## Mg2CuGaTe4 (space group I-42m)
BEEF-vdW results
conventional cell volume (Z = 2): 510.9 Å³

## LuTaO4 (space group Cmmm)
r²SCAN results
conventional cell volume: 154.4 Å³
number of formula units Z: 2

## In4AsSb3 (space group P3m1)
LDA results
conventional cell volume: 257.3 Å³
number of atoms in the cell: 8
volume per atom: 32.16 Å³

## In2CrTe4 (space group C2)
r2SCAN+rVV10 results
conventional cell volume (Z = 2): 471.7 Å³